First-principles data

compound; symmetry; method; result
rhombohedral ordered HfAs₀.₅P₀.₅; R3m; r²SCAN; computed band gap with SOC 0.00 eV
monoclinic Ag₅Cs₁₀MnTa₄Te₂₀; C2/c; HSE; computed band gap with SOC 0.58 eV
Y4InSn3; Pmm2; r²SCAN; computed band gap with SOC 0.00 eV
orthorhombic NTa₃Zn; Cmcm; r²SCAN; computed band gap with SOC 0.00 eV
orthorhombic MnN₄SrTa₂; Cmcm; r²SCAN; computed band gap with SOC 0.00 eV
trigonal Ba₃Nb₂O₉Yb; P3̄m1; r²SCAN; computed band gap with SOC 0.00 eV
Cu16Ga7SnB8PS31; P1; r2SCANh; "computed band gap with SOC 1.41 eV; crystal density 4.32 g/cm^3; energy above the convex hull of competing phases 36 meV per atom"
monoclinic La₃NPtTe; P2₁/m; HSE; computed band gap with SOC 0.00 eV
orthorhombic Ba₂BiCaO₅; Cmc2₁; HSE; computed band gap with SOC 0.00 eV
triclinic In₁₆LaS₄₈Sc₁₅; P1; HSE06+D3; "computed band gap with SOC 2.63 eV; crystal density 3.84 g/cm^3; energy above the convex hull of competing phases 62 meV per atom"
rhombohedral Cu₄S₅Sn₂; R3̄m; HSE; computed band gap with SOC 0.00 eV
orthorhombic Cd₂Eu₅OSb₅; Cmcm; r2SCAN+rVV10; computed band gap with SOC 0.00 eV